crystal & symmetry & method & result \\
\hline
Ba5 Bi2 P1 & C2/c & r²SCAN+rVV10 & magnetization 0.033 T \\
Mn1 Rh1 Ru1 Ta1 & F-43m & r2SCAN & magnetization 0.96 T; spin polarisation at the Fermi level -13 % \\